DFT results

Formula	Symmetry	System	Theory	Remark	Result
SrRhSn4	Cmcm, no. 63	Sn-119 Moessbauer spectrometry	r2SCAN meta-GGA	-	average isomer shift relative to CaSnO3 or SnO2 2.28 mm/s
CsRb4H5	Immm	-	r2SCAN+rVV10	-	principal EFG component Vzz at the Cs site 4.51 ×10²¹ V/m²; cesium electric field gradient (EFG) asymmetry parameter 0.36; abs(CQ) for Cs 0.374 MHz; Cs NQR frequency ν_NQR (highest line) 0.079 MHz
Mn2AgAu8	C2/m, no. 12	-	r2SCAN meta-GGA	-	elastic stiffness constant C44 42.8 GPa; elastic stiffness constant C55 21.7 GPa; elastic stiffness constant C66 43.3 GPa; elastic stiffness constant C15 -3.2 GPa; elastic stiffness constant C25 3.3 GPa; elastic stiffness constant C35 1.5 GPa
NaLi3BaB6O12	R-3, no. 148	-	r2SCAN meta-GGA	-	density-of-states mass of conduction electrons 0.64 m₀; effective density of states in the conduction band at room temperature 1.3e+19 cm⁻³; energy difference between the first and second conduction bands 0.84 eV; effective mass (holes) 6.8 m₀; hole density-of-states effective mass 8.0 m₀; 300 K effective density of valence-band states NV 5.7e+20 cm⁻³
BaSrAg2P2	P-3m1	-	r2SCAN+rVV10	-	rms displacement of P along c at 298 K 0.122 Å; P RMS displacement ⊥ c at 298 K 0.083 Å
RbIn3S5	P2/m	(100) surface, ending in half a plane of S over S and InS, from the bulk band edges	HSE06 hybrid DFT	-	surface electron affinity 4.5 eV
amorphous SiNO (atomic ratio Si:N:O = 40:40:20)	-	interstitial carbon atom (C_i), mean over sites	HSE06 hybrid DFT	this method missed its lab check in oxides; a learned potential made the glass	vertical defect level above Ev, charge state 0 to -1 4.18 eV; EC − Et, vertical transition 0 → -1 0.50 eV; vertical defect level above Ev, charge state -1 to 0 1.49 eV; EC − Et, vertical transition -1 → 0 3.19 eV; vertical defect level above Ev, charge state -2 to -1 1.99 eV; EC − Et, vertical transition -2 → -1 2.67 eV
TlBiO4	Cmmm, no. 65	-	SevenNet-0 (machine-learned potential)	doubtful: the cells may differ in a second way, such as a distortion that only some of them made, so their differences needn't come from the stated change	largest normal-mode wavenumber at the simulation cell's Brillouin-zone center 568.0 cm-1